Simulation summary

Compound; Symmetry; Method; Result
TiRuPtAl; F-43m; DFT-PBEsol; unit cell volume (16 atoms) 227.0 Å³
RuZrSc; Cmcm; DFT-r2SCAN; "unit cell volume (Z = 4) 229.1 Å³; volume per atom 19.09 Å³"
D03 Fe₃Ge; -; DFT-r2SCAN; unit cell volume (16 atoms) 190.4 Å³
Heusler TiRu2Ga; Fm-3m; DFT-r2SCAN; "unit cell volume 222.5 Å³; number of atoms in the cell 16"
TiGaO3; R-3; DFT-r2SCAN; unit cell volume (hexagonal axes, 30 atoms) 303.9 Å³
KSnI2Br; P4/mmm; AM05; "unit cell volume 221.3 Å³; number of atoms in the cell 5"
AgCu₅Sc₄; Amm2; DFT-PBEsol; "unit cell volume (20 atoms) 318.8 Å³; volume per atom 15.94 Å³"
Zr2WGe2; P4/mbm; DFT-r2SCAN; unit cell volume (Z = 2) 177.7 Å³